Computed values

The (110) surface of Sr3Ir4Sn4 (space group I-43m, no. 217) (SrIr2Sn2-terminated, with Ir beneath and, on the other side, Ir-terminated, with Sn beneath) was studied in r2SCAN meta-GGA, where its average surface formation energy equals 1.13 J/m^2 and its average of the principal surface stresses (mean of both faces, tension positive) equals 0.8 N/m.
Within r2SCAN meta-GGA, the (100) surface of Hf2NbSb (space group P4/mmm, no. 123) (terminated by 2 Hf, with NbSb beneath and, on the other side, NbSb-terminated, with 2 Hf beneath) is found to have an average surface formation energy of 2.03 J/m^2 and an average of the principal surface stresses (mean of both faces, tension positive) of 2.0 N/m.